Simulation summary

At the r2SCAN level, intermetallic Zr3Nb2PtSn2 (space group No. 87) shows a unit-cell volume (Z = 4) of 650.2 Å³.